Simulation summary

## Ca3NTe [Pm-3m]
r2SCAN results
average Bader volume of Ca: 14.6 Å3
average Bader volume of N: 20.1 Å3
average Bader volume of Te: 50.0 Å3

## RbCuSb2Se4·H2O [Pnma]
r2SCAN shifted to the HSE06 gap results
refractive index n_a at 589 nm: 3.23
RI at 589 nm (along b): 4.44
refractive index for 589 nm light polarised parallel to the c-axis: 3.81

## 2H-NbSe2 [P63/mmc]
r2SCAN+rVV10 results
average linear thermal expansivity at room temperature: 8.8 ppm/°C
mean α_L (300–1000 K): 8.9 ppm/°C
coefficient of thermal expansion at room temperature in the full quasiharmonic approximation: 9.4 ppm/°C
electronic contribution to the thermal expansion coefficient: -0.3 ppm/°C
average Gruneisen parameter at room temperature: 0.53
isochoric temperature derivative of pressure at room temperature: 0.92 MPa/K

## Ga2Sc8Si [C2/m]
r2SCAN results
K: 64.8 GPa

## ZnFeCr2N [P4/mmm]
r2SCAN results
reflectivity (450 nm): 45 %
reflectivity (550 nm): 47 %
reflectivity (633 nm): 52 %
reflectivity (650 nm): 54 %

## YPt2/SiGe(110) metal-semiconductor junction
r2SCAN with HSE06 band edges results
remark: this method failed its lab check
Schottky barrier height for electrons: 0.58 eV
Schottky barrier height for holes: 0.45 eV

## MnCaSe2 [R-3m]
HSE06 results
theoretical smallest valence-to-conduction band separation at the same k-point: 2.68 eV
theoretical energy gap including spin-orbit interaction: 2.65 eV

## Ba8IrPt2Ag [P2/m]
r2SCAN results
principal component of the electric field gradient at the silver site: 4.61 ×10²¹ V/m²
η_Q(Ag): 0.48

## SnCoZr [P-62m]
r2SCAN results
CIELAB lightness L*: 79
colour parameter a*: 0.00
b*: 2
CIELAB chroma C*: 2

## Au7Pd [Fm-3m]
HSE06 results
ΔE_f: -0.1 eV/atom

## FeSrTeO6 [C2]
r2SCAN+U results
principal component of the electric field gradient at the tellurium site: 6.41 ×10²¹ V/m²
η_Q(Te): 0.66

## La6CN2 [C2/m]
r2SCAN results
⟨μ_spin(C)⟩ within atomic spheres: 0.03 μ_B

## HfI2Cl2 [P2/c]
r2SCAN+rVV10 results
mean atomic volume: 34 Å^3/atom

## Al2Cu4Mg3 [C2/m], (110) facet
r2SCAN results
E_surf: 1.4 J/m^2

## CsCeVS4 [P21/m]
r2SCAN+rVV10 results
electron mass parallel to the a-axis: 6.6 m₀
b-axis electron effective mass: 6.7 m₀

## TaON [I41md]
r2SCAN results
electron Fröhlich coupling constant: 1.08
polaron binding energy for electrons: 89 meV
effective mass of the electron polaron: 0.52 m₀
dimensionless Fröhlich hole–phonon coupling constant: 1.24
stabilisation energy of the hole polaron: 103 meV
polaron effective mass m_p* (holes): 0.77 m₀